Simulation summary

| Formula | Space group | Functional | Result |
|---|---|---|---|
| Ba$_2$Au$_3$Zn$_4$Bi | #115 | r2SCAN | bismuth 6s occupation number per atom 1.9; DOS-weighted average of E − E$_F$ over occupied Bi 6s states -11.20 eV; bismuth 6p occupation number per atom 4.3; DOS-weighted average of E − E$_F$ over occupied Bi 6p states -2.98 eV |
| TaNbRhIr | #119 | r2SCAN | iridium 5d occupation number per atom 7.9; DOS-weighted average of E − E$_F$ over occupied Ir 5d states -3.37 eV |